We ran DFT (LDA) on NaAuSe [P6<sub>3</sub>/mmc] and found that its unit cell volume (6 atoms) is 129.1 Å³. We ran r2SCAN0 on Tl2CeP2S7 [P21/c] and found that its unit cell volume is 1266 Å³ and its number of atoms in the cell is 48. We ran PBE+U on SrSc<sub>2</sub>NiO<sub>5</sub> [I4/mcm] and found that its unit cell volume (Z = 4) is 422.6 Å³ and its volume per atom is 11.74 Å³. When Pt<sub>3</sub>IrGe<sub>2</sub>Si<sub>2</sub> [Pm] is calculated with PET-OMat-S (machine-learned potential), the unit cell volume (8 atoms) is 126.4 Å³. When KNaRhH<sub>5</sub> [Ama2] is calculated with DFT (r2SCAN), the unit cell volume (Z = 4) is 446.7 Å³. We ran hybrid DFT (HSE06) on ilmenite-type MnSnO<sub>3</sub> and found that its unit cell volume (hexagonal axes) is 360.9 Å³ and its number of formula units Z is 6. When L12 Fe<sub>3</sub>Pt is calculated with r2SCAN+rVV10, the unit cell volume is 51.92 Å³ and the number of atoms in the cell is 4. When CuAuTa<sub>2</sub>Se<sub>5</sub> [Cmcm] is calculated with r2SCAN+rVV10, the unit cell volume is 834.8 Å³ and the number of formula units Z is 4.